## tetragonal Ag<sub>2</sub>CdSiTe<sub>4</sub> [I-42m, #121], temperature: 300
Boltzmann equation in PET-MAD, on a structure that the potential relaxed and DFT didn't results
wave-like tunneling fraction of κ<sub>L</sub> at 300 K from the Boltzmann transport equation with a machine learning potential: 6.25 %
relative contribution of four-phonon processes to the scattering of heat-carrying modes at 300 K, from the Boltzmann transport equation with a machine-learned potential: 21.8 %
Λ<sub>50</sub> at 300 K (phonon BTE, MLIP): 69.1 nm
phonon thermal conductivity along a at 300 K from the BTE with MLIP force constants: 1.40 W m-1 K-1
MLIP-BTE κ<sub>l</sub> ∥ b at 300 K: 1.40 W m-1 K-1
lattice thermal conductivity along [001] at 300 K obtained by solving the BTE with MLIP force constants: 1.31 W m-1 K-1